DFT results

According to r²SCAN, KLa₂NbO₆ (space group C2/m) has a net magnetic moment of 0.00 μB per formula unit.
According to PBEsol, SrNb2O6 (space group C2/m) has a magnetic moment of 0.00 μB/formula unit.
According to r²SCAN, InGa₆TcSi₈O₂₈ (space group P1) (remark: the magnetic order is undecided) has a magnetic moment of 2.00 μB per formula unit.
At the PBE level, Sc₂BNH (space group R3̄m) shows a net moment of 0.00 μB per formula unit.
According to r²SCAN, LaFeSn₂ (space group P1̄) has a total spin moment of 0.00 μB/formula unit.
According to r²SCAN, Ti₅Si₃ (space group P6₃/mcm) has a total spin moment of 0.00 μB/formula unit.
At the r²SCAN level, HfNb₂H₄ (space group I4₁/a) shows a total spin moment per formula unit of 0.00 μB.
According to r²SCAN, BPO₄ (space group Cc) has a total magnetic moment per formula unit of 0.00 μB.
At the r2SCAN+U level, Co₃Fe₈O₁₆ (space group P2/m) shows a magnetic moment of 15.00 μB/formula unit.
At the LDA level, MnRu₂Al (space group I4/mmm) shows a total magnetic moment of 0.00 μB per formula unit.
According to CAM-B3LYP, Cs2LiCrH6 (space group P-3m1) (remark: other calculations of this phase find no net moment) has a total magnetic moment of 3.0 μB/formula unit.
According to r²SCAN, ZrTi₂N₂ (space group P3̄m1) (remark: the magnetic order is undecided) has a total magnetic moment of 0.39 μB/formula unit.
At the PBEsol level, ZnMnSi (space group P4/nmm) (remark: not the ground state) shows a net magnetic moment of 1.62 μB/formula unit.
At the PBE level, Ag₂HfF₆ (space group P3̄m1) shows a total magnetic moment per formula unit of 0.00 μB.
According to AM05, NaFe₂Sb₂ (space group I4/mmm) (remark: another spin order may be lower) has a magnetic moment of 4.13 μB/formula unit.
At the r2SCAN+rVV10 level, MgV₈O₂₀ (space group Pm) (remark: the magnetic order is undecided) shows a total magnetic moment per formula unit of 2.00 μB.
At the r²SCAN level, CaMg₁₄Ti (space group P6̄m2) shows a magnetic moment per formula unit of 0.00 μB.
According to r²SCAN, CaZn2SiH2 (space group P-3m1) has a magnetic moment of 0.00 μB/formula unit.
According to r²SCAN, Mn₄C₃N (space group P6̄m2) has a net moment per formula unit of 0.00 μB.
According to r²SCAN, Y₄N₂SeS₂ (space group C2/m) has a total spin moment of 0.00 μB per formula unit.
According to HSE06, MnSn₂ (space group P4/mmm) (remark: not the ground state) has a net moment of 4.21 μB/formula unit.
At the r²SCAN level, NdMn₂Si₂ (space group I4/mmm) (remark: 4f moments left out) shows a magnetic moment of 0.00 μB per formula unit.
At the r²SCAN level, Cr3N4 (space group P-6m2) shows a magnetic moment of 0.00 μB per formula unit.
According to r²SCAN, MoIrAl3 (space group I4mm) (remark: the magnetic order is undecided) has a magnetic moment per formula unit of 1.46 μB.
According to r²SCAN, AgYSe₂ (space group P2₁2₁2₁) has a magnetic moment of 0.00 μB per formula unit.
According to r2SCAN+rVV10, double perovskite Pb₂ScSbO₆ has a net moment per formula unit of 0.00 μB.
At the PBEsol level, CrCu3 (space group Pm-3m) shows a net magnetic moment per formula unit of 0.00 μB.
At the r²SCAN level, Nb2O5 (space group C2) shows a magnetic moment of 0.00 μB per formula unit.
According to r²SCAN, Sr₂Co₂Ge₂C (space group C2/m) has a magnetic moment of 0.00 μB per formula unit.
At the r2SCAN+rVV10 level, HfOBr₂ (space group Immm) shows a magnetic moment per formula unit of 0.00 μB.
According to r²SCAN, RbScF₄ (space group Ima2) has a total spin moment of 0.00 μB per formula unit.
According to r2SCAN+rVV10, FePd₃Cu₃Al (space group P4̄m2) (remark: another spin order may be lower) has a total spin moment per formula unit of 3.79 μB.